Calculated properties

1. monoclinic Cs3LiU2Se6 [C2/m]: HSE06 hybrid DFT calculated minimum direct band gap 2.13 eV